First-principles data

With r2SCAN+rVV10, we obtain for C4H6N11NaO2 (space group C2/c) (remark: elastically unstable) an elastic constant (C46) of -5.8 GPa.

Calculations on ordered Si2.5Ge0.5C2 (space group Imm2) (uniaxially strained by +1% along [100]) with r2SCAN yield a density of states within about 0.2 eV of the Fermi level of 0.069 states/eV per atom, an energy relative to the unstrained cell of 1.053 meV/atom and a uniaxial stress, positive in tension of 3.084 GPa.

Calculations on NaAlI4 (space group Pnma) with r2SCAN+rVV10 yield a formation energy of -1.01 eV per atom.

Calculations on Ag3In6Sr2 (space group P-62m) with r2SCAN yield an elastic constant (C11) of 80.6 GPa, an elastic constant (C12) of 42.6 GPa, an elastic constant (C13) of 34.3 GPa, an elastic constant (C33) of 70.7 GPa and an elastic constant (C44) of 20.5 GPa.

Calculations on CdSe2Sn4Te3 (space group R3m) with GW (G₀W₀@r2SCAN) yield a calculated smallest direct gap of 0.353 eV.

Calculations on Ag3AuSSe (space group I2_13) with r2SCAN shifted to the HSE06 gap yield a refractive index at long wavelengths of 3.23, an electronic permittivity of 10.4, a refractive index at 589 nm of 3.40, an onset of direct absorption at 1 per μm of 1.18 eV, a calculated onset above band gap of 0.18 eV and an onset of direct absorption at 10 per μm of 1.75 eV.

Calculations on the (101) surface of CuPN2 (space group I-42d) (ending in half a plane of Cu over N, from the bulk band edges) with HSE06 yield a surface ionization energy of 6.40 eV.

Calculations on TaCuAg (space group P4/nmm) with PBEsol yield a Drude plasma energy (mean over directions) of 5.447 eV, a Drude plasma energy (in the basal plane) of 5.964 eV, a Drude plasma energy (along c) of 4.227 eV, a resistivity times mean free path, ρλ (mean over directions) of 11.09 10⁻¹⁶ Ω m², a resistivity times mean free path, ρλ (in the basal plane) of 9.138 10⁻¹⁶ Ω m² and a resistivity times mean free path, ρλ (along c) of 19.35 10⁻¹⁶ Ω m².

With HSE06+D3(BJ), we obtain for GeTe2 (germanium ditelluride) (space group P2_1/c) a volume of 30.2 Å³ per atom.

Calculations on A-type europium sesquioxide (space group P-3m1) (T/K = 600) with r2SCAN yield a median free path (heat carriers) of 8.9 nm, a median speed (heat carriers) of 2.9 km/s and a median lifetime (heat carriers) of 3.2 ps.

Calculations on C10H18Cl3N2O5Tb (space group P-1) with HSE06 (remark: 4f levels left out) yield a calculated least direct gap of 3.92 eV.

Calculations on In_(Ge,Si) at the NiSi0.5Ge0.5(10-1)/Si0.5Ge0.5(111) interface (1.88 x 10^14 cm^-2) with HSE06 (remark: an idealized interface; the same calculation in r2SCAN failed its lab check) yield a segregation energy (from the interior of Si0.5Ge0.5) of -1.48 eV, a segregation energy (from the interior of NiSi0.5Ge0.5) of -0.70 eV, a partition energy (inside NiSi0.5Ge0.5 less inside Si0.5Ge0.5) of -0.78 eV and a shift of the electron barrier (doped less clean) of 0.11 eV.

Calculations on Li2NpSe3 (space group Cmmm) with r2SCAN yield a distance to the next valence band of its spin of 0.26 eV.

With Boltzmann equation in the hybrid HSE06, we obtain for GeV3O9 (space group Cc) a share of the lattice thermal conductivity that is tunnelling between modes at 300 K by the Boltzmann equation in HSE06 of 39.27 % and a mean width of the phonons, as a share of their frequency, at 300 K by the Boltzmann equation in HSE06 of 4.32 %.

Calculations on Ag5GaMg (space group P4/mmm) with r2SCAN yield a colour CIELAB (L*) of 93, a colour CIELAB (a*) of -1, a colour CIELAB (b*) of 8 and a colour CIELAB (C*) of 8.

Calculations on cubic Laves phase Co2Ta with r2SCAN yield a states at the Fermi level per eV per atom of its element (Ta 5d) of 0.85 and a states at the Fermi level per eV per atom of its element (Co 3d) of 0.51.

With r2SCAN, we obtain for As3La2Pd4Sb (space group P-4m2) a quadrupole coupling size (Sb) of 249 MHz and a highest NQR line (Sb) of 74.7 MHz.

With r2SCAN, we obtain for MgS (magnesium sulphide) (space group P4_2/mnm) a lowest optical phonon at the zone centre (negative if imaginary) of 45.92 cm⁻¹.

Calculations on In2O7P2 (space group P2_1/c) with r2SCAN yield an electron effective mass of 1.20 electron masses.

With r2SCAN, we obtain for Ta4Ti (space group R-3m) (remark: metallic, and in good metals electrons carry most of the heat) an electronic thermal conductivity by Wiedemann Franz at 300 K (PBEsol) of 19 W/(m K), a bulk over shear modulus of 3.56, a longitudinal sound speed of 4.15 km/s, a transverse sound speed of 1.87 km/s, a mean sound speed of 2.11 km/s, a Debye temperature of 241 K and a minimum lattice thermal conductivity of 0.64 W/(m K).

With B1WC, we obtain for K2Rb2SSe (space group P4mm) a calculated smallest direct gap of 2.716 eV and a median energy of the optical transitions of 6.463 eV.

Calculations on CoCr2Ni (space group Pmmm) with r2SCAN yield a Curie Weiss temperature of -2260 K.

Calculations on CuF4Hg (space group I4/mcm) with r2SCAN+U yield an electrons per atom (filled shells, Cu 3d) of 9.1, a band centre from the valence band top (filled shells, Cu 3d) of -2.45 eV, an electrons per atom (filled shells, Hg 5d) of 9.9, a band centre from the valence band top (filled shells, Hg 5d) of -3.42 eV, an electrons per atom (filled shells, F 2p) of 5.7 and a band centre from the valence band top (filled shells, F 2p) of -2.55 eV.

With r2SCAN+rVV10, we obtain for the NiAl (110)–BaF2 (110) (fluorite type) interface a spacing of 2.13 Å.

With HSE06, we obtain for Dy2NdTe6Tl3 (space group C2/m) (remark: 4f levels left out) a calculated band gap of 0.94 eV.

With r2SCAN, we obtain for Ca2Pd4Sn3Bi (space group P-4m2) a states at the Fermi level of 0.46 per eV per atom.

With MACE-MPA-0 (machine-learned potential), we obtain for AsBa2Li2P (space group P-6m2) a lowest optical phonon at the zone centre (negative if imaginary) of 62.44 cm⁻¹.

With r2SCAN, we obtain for F7FrGd2 (space group Cmmm) an electrons per atom (filled shells, Gd 5d) of 0.9, a band centre from the valence band top (filled shells, Gd 5d) of -2.23 eV, an electrons per atom (filled shells, Gd 4f) of 7.1, a band centre from the valence band top (filled shells, Gd 4f) of -0.66 eV, an electrons per atom (filled shells, F 2p) of 5.6 and a band centre from the valence band top (filled shells, F 2p) of -1.49 eV.

With PBEsol, we obtain for TiSi (titanium monosilicide) (space group Cmmm) a volume of 14.1 Å³ per atom.

Calculations on FeMnZn2 (space group I4/mmm) (external pressure of 3 GPa) with vdW-DF yield a density of states within about 0.2 eV of the Fermi level of 0.655 states/eV per atom, a mean Fermi velocity of 4.006 10⁵ m/s, a spin polarisation near the Fermi level of -44.37 % and a largest spin moment on one atom of 3.062 μB.

With r2SCAN, we obtain for Au2P7 (space group C2/m) a volume of 19.6 Å³ per atom.

Calculations on GdTe2 (gadolinium ditelluride) (space group P4/nmm) (uniaxially strained by +2% along [001]) with WC yield a magnetic moment of 2.30 μB per atom.